DFT results

1. Ru2Ba3O9 (space group R-3c, #167): r²SCAN D_calc 6.26 g/cc
2. RbKHI3 (space group Cmcm): r²SCAN+rVV10 energy above the convex hull 60 meV atom⁻¹, crystal binding energy relative to isolated atoms 2.50 eV atom⁻¹, D_calc 3.41 g/cc, SOC-corrected formation energy -1.079 eV atom⁻¹
3. Tl2Cu2ZrS4 (space group C2/m): r²SCAN E_f -0.90 eV atom⁻¹
4. Fe3Ni (space group R-3m): r²SCAN shear modulus of elasticity 87.1 GPa, E 226 GPa, Poisson's ratio σ 0.30, D_calc 8.16 g/cc, bulk modulus of elasticity 189 GPa, universal anisotropy index A^U 1.1
5. ZrTiMoPd (space group F-43m): r²SCAN real permittivity ε′ at 633 nm -4.7, imaginary part of the dielectric constant at a wavelength of 633 nm 25
6. Ni0.25Cu0.75Nb2O6 (space group Pbcn, #60), substitutionally disordered alloy: HSE theoretical bandgap energy 3.45 eV
7. Al2CuLiSe4 (space group I-4, #82): HSE lowest zone-center optical phonon frequency (negative if imaginary) 69.44 cm^-1
8. InAl2P2Sb (space group Cm): LAK (remark: doubtful) average electron effective mass 0.38 mₑ
9. MoNbPaO6 (space group P-31c, #163): HSE theoretical bandgap energy 1.12 eV
10. Cs2SeO3 (caesium selenite) (space group P-3m1, #164): HSE theoretical bandgap energy 5.52 eV
11. AlSiP (space group P3m1, #156), Ge substituting for P (Ge_P), on the 1c lattice site with fractional coordinates 2/3, 1/3, 0.42: r²SCAN with HSE06 band edges no-phonon line energy for electron trapping by the defect in charge state 0 1.09 eV, reorganization energy for electron capture by the q = 0 defect 0.14 eV, mean phonon energy ħω for electron capture at q = 0 47 meV, lower bound on the Huang–Rhys factor S for electron capture in charge state 0 2.9, classical electron capture barrier ΔEb (initial charge 0) 1.63 eV, peak photon energy emitted if electron capture by the 0 charge state is radiative 0.95 eV
12. MnAgNaTe2 (space group P3m1, #156): r²SCAN+rVV10 Mn spin moment magnitude (with SOC) 4.35 Bohr magnetons
13. InGa5PBi5 (space group P3m1, #156): GGA-PBEsol lowest zone-center optical phonon frequency (negative if imaginary) 17.67 cm^-1
14. Na5Pr4Si4O16F (space group I-4), Al on Si's site, in the growth that favours it most: r²SCAN with HSE06 band edges formation energy in the 0 charge state with the Fermi level at the valence band maximum 1.93 eV, formation energy in the -1 charge state with the Fermi level at the valence band maximum 3.25 eV
15. Sr3MnN3 (space group P63/m): r²SCAN magnetic moment on the manganese atom 1.29 Bohr magnetons
16. AlIn3Sb2As2 (space group C2, #5): r²SCAN lowest zone-center optical phonon frequency (negative if imaginary) 51.92 cm^-1
17. LiSnBr3 (space group P21/m), +1.12% shear strain between [100] and [010]: r²SCAN lowest zone-center optical phonon frequency (negative if imaginary) 26.22 cm^-1, ε∞ (isotropic average) 3.854, long-wavelength refractive index n∞ averaged over polarisation directions 1.963
18. Cu2Al2Se3S (space group C2): HSE theoretical bandgap energy 2.51 eV
19. La3GeS2 (space group P-3m1, #164): r²SCAN+rVV10 shear modulus of elasticity 40.7 GPa, E 103 GPa, Poisson's ratio σ 0.26, D_calc 5.62 g/cc, bulk modulus of elasticity 71.5 GPa, universal anisotropy index A^U 1.3
20. alpha-tantalum metal: r²SCAN dip position in the reflection spectrum 550 nm, reflectance at the dip minimum 33 %
21. KGeH (space group P21/m, #11): r²SCAN+rVV10 vertical distance between the top and bottom atoms of a layer 3.93 angstrom, interlayer spacing in the crystal 6.33 angstrom, shortest distance between atoms in adjacent layers 3.65 angstrom
22. Sn6Rh4Zr (space group I-42m, #121): r²SCAN dip position in the reflection spectrum 660 nm, reflectance at the dip minimum 44 %
23. Sr2Ca2Pd3 (space group C2/m): r²SCAN Vzz(Sr) 4.90 ×10²¹ V/m², EFG asymmetry parameter η at the Sr site 0.30, Sr quadrupolar coupling constant CQ (absolute value) 36.1 MHz, frequency of the uppermost Sr NQR line 5.97 MHz, Vzz(Ca) -3.06 ×10²¹ V/m², EFG asymmetry parameter η at the Ca site 0.25
24. Ga2P3O9F3 (space group P63/m): r²SCAN electron Fröhlich coupling constant 2.54, electron polaron binding energy 179 meV, electron effective mass including polaronic renormalisation 0.92 mₑ, Fröhlich polaron coupling constant for holes 14.5, average energy of the polar longitudinal-optic modes 68 meV